Calculated properties

Li3BP2O8 (P-1, #2) by DFT-r2SCAN => largest ω_LO among the polar modes 1273 cm^-1
WMo2Se6 (P3m1) by r²SCAN and r²SCAN+rVV10 => largest ω_LO among the polar modes 355 cm^-1
AgPSe2 (P212121) by r²SCAN and r²SCAN+rVV10 => largest ω_LO among the polar modes 382 cm^-1
AuRbF4 (I4/mcm, #140) by DFT-r2SCAN => largest ω_LO among the polar modes 632 cm^-1
ZrHf3O8 (P-1, #2) by DFT-r2SCAN => largest ω_LO among the polar modes 804 cm^-1
KBiSO4Cl2 (P2_12_12_1, #19) by DFT-r2SCAN => largest ω_LO among the polar modes 1188 cm^-1
NaGdMgWO6 (P21) by r²SCAN and HSE06 => largest ω_LO among the polar modes 900 cm^-1
BaPdF5 (P-1) by DFT-r2SCAN => largest ω_LO among the polar modes 621 cm^-1
cubic Hf3N4 by DFT-r2SCAN => largest ω_LO among the polar modes 636 cm^-1
rhombohedral ZrCoF6 by r²SCAN+U and HSE06 => largest ω_LO among the polar modes 644 cm^-1
SnGe2Si (I-42d, #122) by DFT-r2SCAN => largest ω_LO among the polar modes 391 cm^-1
MoTaMnO6 (P4_2nm, #102) by r²SCAN+U and HSE06 => largest ω_LO among the polar modes 843 cm^-1
Mg3Si9B36C (R3m, #160) by DFT-r2SCAN => largest ω_LO among the polar modes 1092 cm^-1
NbScO4 (C2/c, #15) by DFT-r2SCAN => largest ω_LO among the polar modes 851 cm^-1
tetragonal Cr2NiO4 by r²SCAN+U and HSE06 => largest ω_LO among the polar modes 711 cm^-1
MgAl2GeN4 (I-42m) by DFT-r2SCAN => largest ω_LO among the polar modes 856 cm^-1